Computed values

Within LDA, SrYAl4 (I-4m2) is found to have an electronic density of states near the Fermi level (within about 0.2 eV) of 0.638 states/eV per atom. Within r2SCAN, VMnB2 (Pnma) is found to have a PDOS(E$_{F}$) of vanadium 3d orbitals per eV per atom of V of 0.93, a PDOS(E$_{F}$) of manganese 3d orbitals per eV per atom of Mn of 0.86 and a PDOS(E$_{F}$) of boron 2p orbitals per eV per atom of B of 0.081. the KNb$_{0.25}$Sb$_{0.75}$O$_{3}$/CaSnO$_{3}$ interface, (001) orientation, at the in-plane lattice constant of CaSnO$_{3}$ was studied in a dielectric-dependent hybrid + SOC, where its ΔE$_{v}$ (KNb$_{0.25}$Sb$_{0.75}$O$_{3}$ relative to CaSnO$_{3}$) equals 0.337 eV, its calculated band gap of KNb$_{0.25}$Sb$_{0.75}$O$_{3}$ equals 3.327 eV and its calculated band gap of CaSnO$_{3}$ equals 4.986 eV. ordered GaTe$_{0.5}$Se$_{0.5}$ (Pm) was studied in r2SCAN+D3(BJ), where its formation energy from the elements equals -0.5 eV atom⁻¹. Within r2SCAN, Nb$_{4}$Cr$_{2}$IrRh (P4/mmm) (superlattice with 1/1 periodicity) is found to have a formation energy from the elements of -0.2 eV atom⁻¹. Within r2SCAN, Sr$_{3}$Pt$_{3}$Al (Cmcm) is found to have an electronic DOS at the Fermi energy of 0.43 per eV per atom. Within r2SCAN+rVV10 with HSE06 band edges, La$_{2}$Zr$_{2}$O$_{7}$(110) with an YF$_{3}$(010) overlayer is found to have a ΔE$_{v}$ (YF$_{3}$ relative to La$_{2}$Zr$_{2}$O$_{7}$) of -3.22 eV and a ΔE$_{c}$ (YF$_{3}$ relative to La$_{2}$Zr$_{2}$O$_{7}$) of 1.55 eV. Zr$_{2}$Co$_{12}$As$_{7}$ (P-6) was studied in r2SCAN, where its formation energy from the elements equals -0.3 eV atom⁻¹. La3Ni3In8 (C2/m) was studied in r2SCAN, where its color coordinate L* equals 79, its redness (a*) equals 1, its CIELAB b* (+ yellow, − blue) equals 2 and its CIELAB chroma equals 2. RuPtGaAl (Pmmm) was studied in r2SCAN, where its electric field gradient V$_{zz}$ at Ru equals 2.70 ×10²¹ V/m², its absolute value of eQV_zz/h at the ruthenium nucleus equals 30.0 MHz, its highest Ru NQR frequency equals 8.98 MHz, its electric field gradient V$_{zz}$ at Ga equals 3.35 ×10²¹ V/m² and its η$_{Q}$(Ga) equals 0.91. Sn2Pb2S3Se (Cm) was studied in PBEsol, where its lowest optical phonon frequency at Γ (imaginary shown as negative) equals 34.06 cm⁻¹. AlAuB$_{4}$ (P6/mmm) (P = 6 GPa) was studied in PBEsol, where its calculated E$_{g}$ equals 0.0 eV. Within HSE06 + SOC, electrons in As2Te2Se (R-3m) is found to have a S at carrier concentration 1e+18 cm⁻³ and T = 300 K of -248 μV K⁻¹, a S at carrier concentration 1e+19 cm⁻³ and T = 300 K of -120 μV K⁻¹, a S at carrier concentration 1e+20 cm⁻³ and T = 300 K of -76 μV K⁻¹ and a S at carrier concentration 1e+21 cm⁻³ and T = 300 K of -51 μV K⁻¹. Measurements on HfO2 (amorphous) find a band gap of 5.7 eV (electron energy loss spectroscopy). Within HSE06@PBE, anatase HfO2 (I41/amd) is found to have a calculated E$_{g}$ of 6.3 eV. Within HSE06, the (010) surface of TiAlV2C4 (C2/m) (4.4 Å film) (remark: doubtful: the cells may differ in a second way, such as a distortion that only some of them made, so their differences needn't come from the stated change) is found to have a workfunction of 4.6 eV. Within r2SCAN, Pt$_{4}$B (R-3m) is found to have an absorption cross section per unit volume of a small sphere in water from 400 to 700 nm of 17 μm²/μm³ and an absorption cross section per unit volume of a small sphere in water from 700 to 1350 nm of 3.2 μm²/μm³.